Simulation summary

r²SCAN predicts that Al7NP6 [R3m] (on the lattice of Ga7NP6) has a m_e* of 0.35 mₑ.
r²SCAN predicts that AuNiRb2O4 [#38] has a maximum on-site magnetic moment of 0.71 μ_B, a volume magnetization μ_0M of 0.00 T and an energy of the lowest non-ferromagnetic order relative to the ferromagnetic state of -5 meV per magnetic atom.